Simulation summary

With PBEsol, we obtain for ZrSc3 (space group P4/mmm, No. 123) a unit-cell volume (Z = 1) of 92.42 Å³.

Calculations on C7H5NO5 (space group P-1, No. 2) with rVV10 yield a volume of the conventional unit cell of 347.1 Å³ and a number of atoms in the cell of 36.

Calculations on BaAl2GeO6 (space group R-3) with r²SCAN yield a volume of the conventional unit cell (hexagonal axes) of 394.0 Å³ and a number of formula units Z of 3.

Calculations on SnHfO4 (space group Pmma, No. 51) with SevenNet-l3i5 (machine-learned potential) yield a unit-cell volume (Z = 2) of 361.2 Å³.

Calculations on Nb2Pd3O8 (space group P-1, No. 2) with HSE06 yield a conventional cell volume (13 atoms) of 178.7 Å³.

Calculations on SnGe (space group P3m1) with SevenNet-0 (machine-learned potential) yield a cell volume V of 180.5 Å³ and a number of formula units Z of 3.

With PBEsol, we obtain for GaIn3Zn2O8 (space group R-3m, No. 166) a unit-cell volume (hexagonal axes) of 508.5 Å³ and a number of atoms in the cell of 42.

Calculations on L12 Rh3Ta with r²SCAN yield a cell volume V of 57.68 Å³ and a number of atoms in the cell of 4.